Simulation summary

| Formula | Symmetry | Theory | C_abs/V of a small sphere in water (400–700 nm) [μm²/μm³] | C_abs/V of a small sphere in water (700–1350 nm) [μm²/μm³] |
|---|---|---|---|---|
| rhombohedral Zn4Ga2Al | No. 166 | DFT (r2SCAN) | 3.3 | 0.97 |
| hexagonal YCuIn | No. 189 | DFT (r2SCAN) | 16 | 5.0 |
| tetragonal BaMgSn3 | No. 107 | DFT (r2SCAN) | 13 | 5.0 |
| monoclinic LaNi2In2 | No. 12 | DFT (r2SCAN) | 17 | 6.5 |
| monoclinic Ca3Ga2Si4 | No. 12 | DFT (r2SCAN) | 16 | 10 |
| orthorhombic Sr2YZn4Si4 | No. 71 | DFT (r2SCAN) | 11 | 7.7 |
| cubic RbTe2O6 | No. 227 | DFT (r2SCAN) | 7.0 | 31 |
| monoclinic BaAu4In | No. 12 | DFT (r2SCAN) | 26 | 4.4 |
| Th7Ru3 | P63mc | DFT (r2SCAN) | 13 | 2.9 |
| Sr2NiIrIn4 | Amm2 | DFT (r2SCAN) | 20 | 6.3 |
| rhombohedral ordered PtTe0.5Se0.5 | No. 160 | r2SCAN+rVV10 | 17 | 6.4 |
| La2Pd4InSn | P-3m1 | DFT (r2SCAN) | 24 | 6.5 |
| monoclinic La2RhAgGa | No. 11 | DFT (r2SCAN) | 19 | 5.7 |
| LaRuIrP2 | P4/nmm | DFT (r2SCAN) | 13 | 6.6 |
| hexagonal La3PtIn3Ge2 | No. 189 | DFT (r2SCAN) | 12 | 3.8 |
| orthorhombic WMo2 | No. 65 | DFT (r2SCAN) | 9.2 | 4.8 |